{"formula": "NaCl-type NaI", "xc": "HSE06@PBE", "computed energy gap [eV]": 4.63, "measured": "band gap = 5.9 eV (rock salt, mostly low-temperature values)"}
{"formula": "L12 ScAl3", "case": "pressurized to 15 GPa", "xc": "LAK", "computed energy gap [eV]": 0.00}
{"formula": "Li15SnSb2", "sg": "P-3m1", "xc": "r2SCAN", "computed energy gap [eV]": 0.00}
{"formula": "marcasite-type RuAs2", "sg": "Pnnm", "xc": "PBE0@PBE", "computed energy gap [eV]": 1.55, "measured": "optical gap = 0.8 eV (powder, 295 K, approximate, diffuse reflectance)"}
{"formula": "LaScHfO5", "sg": "C2/c", "xc": "PBE", "computed energy gap [eV]": 3.77}
{"formula": "CaMgGe2O6", "sg": "R-3", "xc": "r2SCAN", "computed energy gap [eV]": 4.61}
{"formula": "4H-Ag", "case": "pressurized to 5 GPa", "xc": "PBEsol", "computed energy gap [eV]": 0.00, "measured": "Ag (Fm-3m) at ambient pressure: band gap = 0 eV (a metal, no gap)"}
{"formula": "ordered AlP0.5As0.25Sb0.25", "sg": "R3m", "case": "(11-20) face, film thickness 4.1 Å", "xc": "HSE06", "computed energy gap [eV]": 2.63}